## HfO(SeO3) in Pnma
r2SCAN+D4 results
unit cell volume: 351.4 Å³
number of formula units Z: 4
volume per atom: 14.64 Å³

## Al2O3 in Pm
DFT-r2SCAN results
unit cell volume (25 atoms): 247.5 Å³
volume per atom: 9.900 Å³

## Nb3Fe3Al2 in C2/c
DFT-r2SCAN results
unit cell volume (96 atoms): 1403 Å³

## Bi2Sb2S3Te3 in R3m
DFT (LDA) results
unit cell volume (hexagonal axes, 30 atoms): 832.0 Å³

## ScIrAl5 in P4/mmm
DFT-r2SCAN results
unit cell volume: 118.9 Å³
number of atoms in the cell: 7

## CrSbS3 in Pnma
DFT-PBE results
unit cell volume (20 atoms): 414.2 Å³

## HfSnS2Se2 in C2
DFT-PBE results
unit cell volume (Z = 2): 397.7 Å³
volume per atom: 33.14 Å³

## Cd6TiO8 in Fm-3m
DFT-HSE06 results
unit cell volume (Z = 4): 812.2 Å³
volume per atom: 13.54 Å³